Simulation summary

- Ni3 Pt1 (I4/mmm): DFT-PBEsol electron-phonon mass enhancement parameter λ of minority-spin carriers 0.32, λ_tr (minority spin) 0.35
- PdPt2Sn4 (R-3m): DFT-r2SCAN electron–phonon coupling constant λ 0.40, relative contribution of the three lowest phonon branches to λ 36 %, critical temperature for superconductivity 0.18 K, superconducting critical temperature T_c (anisotropic calculation) 0.20 K, T_c^McMillan 0.21 K, T_c^AD 0.22 K
- Al1 Co2 Fe1 (P4/mmm): DFT-PBEsol electron-phonon mass enhancement parameter λ of minority-spin carriers 0.057, λ_tr (minority spin) 0.053
- Pt1 Sb1 Sr1 (P-6m2): PBEsol with spin–orbit coupling electron–phonon coupling constant λ 0.54, relative contribution of the three lowest phonon branches to λ 70 %, critical temperature for superconductivity 0.89 K, superconducting critical temperature T_c (anisotropic calculation) 1.0 K, T_c^McMillan 1.0 K, T_c^AD 1.0 K
- RhCu8 (I4/mmm): DFT-r2SCAN electron–phonon coupling constant λ 0.13, relative contribution of the three lowest phonon branches to λ 25 %, critical temperature for superconductivity 0.00 K, superconducting critical temperature T_c (anisotropic calculation) 0.00 K, phonon-enhanced Sommerfeld coefficient 9.4 mJ/(K² mol of formula units), N(E_F) for both spins 0.39 per eV per atom
- Al1 C4 Ti3 (Pm-3m): DFT-r2SCAN electron–phonon coupling constant λ 0.42, relative contribution of the three lowest phonon branches to λ 16 %, critical temperature for superconductivity 1.1 K, superconducting critical temperature T_c (anisotropic calculation) 1.1 K, T_c^McMillan 1.2 K, T_c^AD 1.2 K
- Nd3 Pt2 (R-3): DFT-r2SCAN electron–phonon coupling constant λ 0.80, relative contribution of the three lowest phonon branches to λ 23 %, T_c (superconducting, no 4f moments) 2.9 K, superconducting critical temperature T_c in anisotropic theory with 4f magnetism ignored 2.9 K, McMillan superconducting critical temperature in the absence of 4f moments 3.1 K, Allen-Dynes superconducting critical temperature in the absence of 4f moments 3.2 K
- ε-Cu3Sn (Pmmn): DFT-r2SCAN electron–phonon coupling constant λ 0.28, relative contribution of the three lowest phonon branches to λ 28 %, critical temperature for superconductivity 0.00 K, superconducting critical temperature T_c (anisotropic calculation) 0.00 K, phonon-enhanced Sommerfeld coefficient 3.0 mJ/(K² mol of formula units), N(E_F) for both spins 0.25 per eV per atom [measured: Cu3Sn (phase not stated): superconducting temperature = 1.31 K]